Calculated properties

At the r2SCAN level, pyrochlore Lu2V2O7 in Fd-3m shows a unit-cell volume (Z = 8) of 969.8 Å³.
At the r2SCAN level, BaLa5Ga3 in P21/c shows a unit-cell volume of 1174 Å³, a number of formula units Z of 4 and a volume per atom of 32.60 Å³.
According to r²SCAN+U, Cs3MoF6 in I4/mmm has a unit-cell volume of 464.2 Å³ and a number of atoms in the cell of 20.
According to r2SCAN, V3Mn4Ge in R-3m (remark: doubtful) has a unit-cell volume (hexagonal axes, Z = 3) of 326.6 Å³.
At the r²SCAN+SOC level, CuGePSe in R3m shows a unit-cell volume (hexagonal axes) of 244.0 Å³ and a number of atoms in the cell of 12.
At the r2SCAN level, BaFe3As3 in P21/m shows a unit-cell volume (14 atoms) of 291.6 Å³.
At the r2SCAN level, CdGeN2 in I-42d shows a unit-cell volume of 208.8 Å³ and a number of formula units Z of 4.
At the PBEsol level, CoRh in P-3m1 shows a unit-cell volume (4 atoms) of 48.54 Å³.
According to LDA, K3IBr2 in P-3m1 has a unit-cell volume (Z = 1) of 210.3 Å³.
According to r²SCAN+rVV10, BiCuP2Se6 in R-3 has a unit-cell volume (hexagonal axes, 120 atoms) of 3023 Å³ and a volume per atom of 25.19 Å³.
At the PBE+U level, CoBiVO5 in P-1 shows a unit-cell volume of 229.0 Å³ and a number of formula units Z of 2.
At the PBEsol level, RuFeNi4 in Pmmm shows a unit-cell volume (Z = 1) of 66.23 Å³.
According to PBEsol, LaAgO2 in R-3m has a unit-cell volume (hexagonal axes, 12 atoms) of 226.9 Å³.
According to r2SCAN, LiInS2 in Pmn21 has a unit-cell volume (8 atoms) of 184.0 Å³.
At the r2SCAN level, V4O3(PO4)2 in P-1 shows a unit-cell volume of 177.8 Å³ and a number of formula units Z of 1.
At the r²SCAN+D3(BJ) level, TiSnS3Se in Cm shows a unit-cell volume of 267.6 Å³ and a number of formula units Z of 2.
At the PBEsol level, Cd2Mg3Se3Te2 in R3m shows a unit-cell volume (hexagonal axes, 30 atoms) of 885.4 Å³ and a volume per atom of 29.51 Å³.
At the PET-MAD-S 1.6+D3(BJ) (machine-learned potential) level, ZrSSe in P3m1 shows a unit-cell volume (3 atoms) of 72.21 Å³.
At the PBEsol level, TiNbMg in Imm2 shows a unit-cell volume (Z = 2) of 108.1 Å³.
According to r²SCAN+rVV10, NiAgSb6 in C2/m has a unit-cell volume of 844.5 Å³ and a number of formula units Z of 4.
According to PBE, NaAsSeTe in P3m1 has a unit-cell volume of 138.3 Å³ and a number of atoms in the cell of 4.
According to r2SCAN, ordered Si0.75Ge0.25 in Fmm2 has a unit-cell volume of 350.2 Å³, a number of atoms in the cell of 16 and a volume per atom of 21.89 Å³.
According to r²SCAN+rVV10, Ca10Ge16B6O51 in Pba2 has a unit-cell volume of 1864 Å³ and a number of formula units Z of 2.
According to r2SCAN, Cd2HgS2Se in P1 has a unit-cell volume of 282.8 Å³ and a number of formula units Z of 2.